{"formula": "HgTiO3", "sg": "R3c", "xc": "DFT-r2SCAN", "unit-cell volume (hexagonal axes, 30 atoms) [Å³]": 345.9, "volume per atom [Å³]": 11.53}
{"formula": "Al2In4NSb5", "sg": "#6", "xc": "DFT-r2SCAN", "unit-cell volume [Å³]": 352.2, "number of atoms in the cell": 12}
{"formula": "Mo3STe5", "sg": "#156", "xc": "rVV10", "unit-cell volume (9 atoms) [Å³]": 226.2}
{"formula": "CuAu-ordered CuInS2", "xc": "DFT-PBEsol", "unit-cell volume (4 atoms) [Å³]": 83.17}
{"formula": "AlAsGa4Sb4", "sg": "#160", "xc": "DFT-r2SCAN", "unit-cell volume (hexagonal axes) [Å³]": 833.0, "number of formula units Z": 3}
{"formula": "Na2O (sodium oxide)", "sg": "#224", "xc": "vdW-DF-C09", "unit-cell volume [Å³]": 126.4, "number of atoms in the cell": 6, "volume per atom [Å³]": 21.07}
{"formula": "Cr2I2OS", "sg": "#25", "xc": "DFT (LDA)", "unit-cell volume [Å³]": 130.9, "number of formula units Z": 1, "volume per atom [Å³]": 21.82}
{"formula": "CsRbSe (cesium rubidium selenide)", "sg": "#129", "xc": "DFT-HSE06", "unit-cell volume [Å³]": 260.4, "number of formula units Z": 2}